Crystal & Symmetry & System & Functional & Remark & Result \\
\hline
monoclinic TaVO$_4$ & P2/c & - & r2SCAN+U & - & convex hull distance ΔE$_{hull}$ 0.0 meV/atom; volumetric mass density 7.48 g cm⁻³; formation energy with SOC -2.954 eV per atom \\
Cr2Ga0.25Al0.75C & P63/mmc & random alloy & r2SCAN meta-GGA & - & average chromium–gallium nearest-neighbour (NN) separation 2.66 angstrom; average chromium–aluminum nearest-neighbour (NN) separation 2.67 angstrom; average NN distance d(Ga–Ga) 2.89 angstrom; average gallium–aluminum nearest-neighbour (NN) separation 2.86 angstrom; average NN distance d(Al–Al) 2.86 angstrom \\
monoclinic C$_7$H$_{13}$N$_3$O$_3$ & P2$_1$ & - & r2SCAN+rVV10 & - & volume per atom 8.3 Å³/atom \\
beta-potassium bismuth sulfide & - & - & HSE06+SOC & - & number density of carriers of each sign without doping at 900 K 2.1e+16 cm⁻³ \\
triclinic Pt(NH$_3$)$_2$Cl$_2$ (diamminedichloroplatinum(II)) & P-1 & - & r2SCAN+rVV10 & - & stiffness coefficient c$_{44}$ 5.5 GPa; stiffness coefficient c$_{55}$ 4.6 GPa; stiffness coefficient c$_{66}$ 7.7 GPa; stiffness coefficient c$_{14}$ -0.8 GPa; stiffness coefficient c$_{15}$ -0.4 GPa; stiffness coefficient c$_{16}$ -2.9 GPa \\
trigonal Cs$_3$AcBi$_2$O$_6$ & P-3m1 & - & r2SCAN+rVV10 & - & E$_{form}$ -2.01 eV per atom \\
rhombohedral Cs$_3$Tl$_3$CaCl$_8$ & R-3m & - & r2SCAN+rVV10 & - & average net Bader charge per Cs atom 0.86 e; average net Bader charge per Tl atom 0.74 e; average net Bader charge per Ca atom 1.60 e; average net Bader charge per Cl atom -0.80 e \\
cubic Y$_4$Ir$_7$Ge$_6$ & Im-3m & neutral native Ir interstitial, 34-atom simulation cell, with respect to the elemental phases & MS-PBEl & doubtful: it includes the strain energy of another functional's geometry & energy of formation 3.92 eV \\
tetragonal Hf$_2$RhZn & P4/mmm & - & r2SCAN meta-GGA & - & Im ε$_{inter}$ at ħω = 3 eV 13; Im ε$_{inter}$ at ħω = 5 eV 10 \\
cubic Sc$_2$Rh$_2$O$_7$ & Fd-3m & - & HSE06 hybrid DFT & - & maximum absolute site-projected moment within Rh spheres 0.61 μB \\
monoclinic CuRuTeO$_6$ & C2/c & - & r2SCAN meta-GGA & without LO-TO splitting & highest Γ-point phonon frequency 644 cm^-1 \\
SrZn2(AsO4)2 & P21/c & F on O's site, site 4e at 0.42 0.21 0.57, in the growth that favours it most & r2SCAN with HSE06 band edges & - & defect formation energy of the +1 charge state for E$_F$ at the valence band edge -1.57 eV; defect formation energy of the 0 charge state for E$_F$ at the valence band edge 1.99 eV; defect formation energy of the -1 charge state for E$_F$ at the valence band edge 4.95 eV \\
BaPdF5 & P-1 & - & r2SCAN meta-GGA & - & volume per atom 14.8 Å³/atom \\
orthorhombic BiMnS$_2$Cl & Pnma & - & r2SCAN meta-GGA & - & centre of gravity of the occupied S 3p states with respect to the top of the valence band -2.76 eV; 3p-projected electron count per Cl site in the occupied bands 5.6; centre of gravity of the occupied Cl 3p states with respect to the top of the valence band -3.27 eV \\
rhombohedral Ga$_2$ZrI$_6$ & R-3 & temperature: 300 K & r2SCAN+rVV10 & - & median v$_g$ of heat-carrying phonons along the κ$_{max}$ direction 0.86 km s⁻¹; median lifetime of phonons carrying heat along the best-conducting direction 5.6 ps \\
rhombohedral NbS$_2$ (niobium disulfide) & R-3m & 2D slab, 4 layers thick & r2SCAN+rVV10 & - & workfunction 5.44 eV \\
C8H13Br2NO4 & P21 & - & r2SCAN+rVV10 & - & K/μ 1.98; longitudinal sound velocity 3.08 km s⁻¹; transverse elastic wave velocity v$_t$ 1.69 km s⁻¹; mean sound speed 1.88 km s⁻¹; Debye temperature θ$_D$ 261 K; minimum lattice thermal conductivity 0.78 W/m·K \\
USr$_3$Na$_2$S$_6$ & C2/m & - & HSE06 hybrid DFT & - & calculated direct band gap 2.89 eV \\
rhombohedral TlAsO$_3$ & R-3 & - & r2SCAN+rVV10 & - & volume per atom 15.6 Å³/atom \\
orthorhombic Ba$_2$Co$_2$RhAuB$_4$ & C222 & - & DFT (PBEsol) & - & frequency of the lowest Γ-point optical mode (negative values denote imaginary frequencies) 85.83 cm^-1 \\
Ag3Cu4O8 & C2/m & double counting: fixed, bands: r2scan, kelvin: 600 & r2SCAN+DMFT at 600 K with a fixed double counting & - & magnetic-ion contribution to the states at the poorer edge of the DMFT gap (0 if there is no gap or a wide band sets it) 0.00 % \\
orthorhombic Ga$_5$PAs$_3$Sb & Imm2 & - & r2SCAN0 & - & calculated lowest direct band-gap energy E$_{dir}$ 1.982 eV \\
monoclinic Bi$_3$SbS$_6$ & C2/m & - & r2SCAN+D4 & - & volume per atom 26.8 Å³/atom \\
PdSe & P42/m & at 300 K & r2SCAN meta-GGA & - & phonon frequency at which cumulative κ$_{lat}$ reaches 50% of the total 37 cm^-1; phonon frequency at which cumulative κ$_{lat}$ reaches 90% of the total 95 cm^-1 \\
rhombohedral Sr$_6$CaHf(BO$_3$)$_6$ & R-3 & Al on the Hf site & DD-RSH-CAM & further charges may be stable & trap level E$_t$ − E$_v$ (0/1−) 2.23 eV; trap depth E$_c$ − E$_t$ (0/1−) 6.34 eV \\
ZnAu2F8 & P21/c & S on F's site, site 4e at 0.44 0.7 0.28 & r2SCAN with HSE06 band edges & - & luminescence band width at room temperature for capture of a hole by the defect with charge -1 0.54 eV \\
monoclinic Y$_2$Ru$_2$Ge$_2$C & C2/m & - & r2SCAN meta-GGA & - & perceptual lightness L* 73; a* value 0.00; CIELAB b* 2; CIE 1976 a,b chroma 2 \\
SrCa3Ni2 & C2/m & - & r2SCAN+rVV10 & - & bulk modulus B$_0$ 21 GPa \\
Fe(110) grown on K$_3$AuO(110) & - & - & r2SCAN+rVV10 & - & shortest nearest-neighbor distance across the interface 3.08 angstrom; potential step due to the interface dipole 2.85 eV \\
orthorhombic YRh$_3$Si$_2$ & Imma & - & r2SCAN meta-GGA & - & T$_c$ assuming an effective Coulomb repulsion μ* of 0.10 0.00 K; T$_c$ assuming an effective Coulomb repulsion μ* of 0.16 0.00 K \\
La(CN2)F & Cmcm & - & r2SCAN meta-GGA & - & averaged LO-phonon energy E$_{LO}$ 50 meV \\
orthorhombic Y$_8$Si$_{11}$ & Imm2 & gold dissolved at low concentration & r2SCAN meta-GGA & it replaces Si; with a chemical potential of -0.2 eV for the replaced atom & solution energy relative to the elemental solute -0.96 eV \\